r²SCAN+rVV10 predicts that C20H12F4N2 (P21/c) has an electrons per atom (filled shells, F 2p) of 5.2 and a band centre from the valence band top (filled shells, F 2p) of -6.46 eV.

r2SCAN predicts that CsGa3 intermetallic (I-4m2) has a mean Bader basin volume (Cs) of 33.4 Å³ and a mean Bader basin volume (Ga) of 23.6 Å³.

HSE06 predicts that the barium manganese oxide Ba3MnO5 (I4/mcm) has a sizes of the largest moments within atomic spheres (Mn) of 2.35 μB.

r²SCAN+rVV10 with HSE06 band edges predicts that the Mg(i) defect in ordered Mg0.5Zn0.5Se (Pmn21) (at the chemical potential limit most favorable to the defect) (remark: further charges may be stable) has a formation energy with Fermi level at valence band top (charge +2) of -1.55 eV.

r2SCAN predicts that Ni3Cu2 intermetallic (R-3m) has a log moment slope with log volume of 1.14 and a hydrostatic bulk modulus of 192 GPa.

r²SCAN+rVV10 gives Be3Sb2P4 (P-3m1) a volume of 19 Å³/atom.

rVV10 gives C2H5N3S3 (Cc) a formation energy of 0.0 eV/atom.

r2SCAN gives the potassium calcium zinc oxide K2CaZn2O4 (C2/m) a field gradient Vzz (K) of -0.72 ×10²¹ V/m², a field gradient's asymmetry (K) of 0.16, a quadrupole coupling size (K) of 1.05 MHz, a highest NQR line (K) of 0.529 MHz, a field gradient Vzz (Ca) of 6.60 ×10²¹ V/m² and a field gradient's asymmetry (Ca) of 0.31.

HSE06 gives Sr2AgAuAsPO8 (Amm2) a formation energy of -1.9 eV/atom.

r2SCAN predicts that La5YGa6 (Cmmm) has a computed band gap of 0.0 eV.

HSE06 predicts that K4SrCr3O12 (P-3) has a net magnetic moment of 0.0 μB/atom.

r2SCAN predicts that the Sr(Hf)-Ta(Hf) associate in ordered Hf0.5Zr0.5O2 (Pc) (alloy in an ordered configuration) has a binding energy (positive if they attract) (Sr_Hf(-2) + Ta_Hf(+1) → Sr_Hf–Ta_Hf(-1)) of 0.45 eV, a binding energy (positive if they attract) (Sr_Hf(-2) + Ta_Hf(0) → Sr_Hf–Ta_Hf(-2)) of 0.11 eV and a binding energy (positive if they attract) (Sr_Hf(-2) + Ta_Hf(-1) → Sr_Hf–Ta_Hf(-3)) of -0.08 eV.

r2SCAN predicts that ordered Ba0.5Sr0.5AuP (P-3m1) has a reflectance (450 nm) of 43 %, a reflectance (550 nm) of 41 %, a reflectance (633 nm) of 39 % and a reflectance (650 nm) of 39 %.

r²SCAN + SOC predicts that positive charge carriers (holes) in copper vanadium oxide CuVO4 (Imma) (remark: The undoped crystal's own electrons and holes change the coefficient by 10 μV/K or more up to 10¹⁹ per cm³ at 600 K and up to 10²⁰ at 900 K, and the second set's often at heavier doping and lower temperature too. Those values hang on the gap, and on giving electrons and holes the same relaxation time. r2SCAN usually makes a gap too narrow. HSE06 gives these bands a gap of 1.88 eV) has a Seebeck coefficient at 300 K (doping 1e+18 per cm³) of 647 μV/K, a Seebeck coefficient at 300 K (doping 1e+19 per cm³) of 452 μV/K, a Seebeck coefficient at 300 K (doping 1e+20 per cm³) of 259 μV/K and a Seebeck coefficient at 300 K (doping 1e+21 per cm³) of 97 μV/K.

r²SCAN+rVV10 with HSE06 band edges gives the Vac(Cu) defect in sulvanite-type Cu3TaTe4 (at the chemical potential limit most favorable to the defect) a formation energy with Fermi level in mid gap of 0.32 eV.

r2SCAN predicts that the calcium nickel germanide Ca2Ni3Ge5 (Ibam) has a states at the Fermi level of 0.34 per eV per atom.

r2SCAN gives the terbium platinum germanide TbPtGe (Pnma) a states at Fermi level with spin-orbit coupling of 0.42 per eV per atom.

r²SCAN with HSE06 band edges gives Pb3Ba/a-ZrO2 (remark: a learned potential made the glass; doubtful) a hole barrier of 4.273 eV.

r²SCAN shifted to the HSE06 gap gives Hf2ON2 (P1) a refractive index at 589 nm (at 38° from a) of 2.56, a refractive index at 589 nm (at 21° from c) of 2.58 and a refractive index at 589 nm (at 34° from b) of 2.60.

PBEsol gives the Vac(B)⁰ defect in manganese cobalt boride MnCo3B2 (Fmm2) (36-atom supercell) a mean outward shift of the defect site's first shell of neighbours of -0.011 Å and a largest shift of a host atom of 0.088 Å.

r²SCAN+rVV10 gives Ti2NbPd (Fm-3m) a formation energy of -0.3 eV/atom.

r2SCAN predicts that Fe2CuZn intermetallic (Cmm2) (remark: metallic, and in good metals electrons carry most of the heat) has a bulk over shear modulus of 2.67, a longitudinal sound speed of 5.21 km/s, a transverse sound speed of 2.60 km/s, a mean sound speed of 2.92 km/s, a Debye temperature of 378 K and a minimum lattice thermal conductivity of 1.1 W/(m K).

HISS predicts that HfPdGa2 intermetallic (P4/mmm) has a lowest optical phonon at the zone centre (negative if imaginary) of 99.08 cm⁻¹.

r²SCAN+rVV10 gives Ia-3d Y3Al5O12(110) on F-43m AlSb(110) a shortest distance across of 1.76 Å.